Formula  Space group  Method  Remark  Pugh's ratio B/G  Longitudinal elastic wave velocity (vl) [km/s]  Shear sound velocity [km/s]  Debye velocity [km/s]  Debye temperature [K]  Minimum lattice thermal conductivity [W/(m·K)]
Zr₄AgAu  P4/mmm  DFT-r2SCAN  metallic, and in good metals electrons carry most of the heat  2.62  4.49  2.26  2.54  273  0.65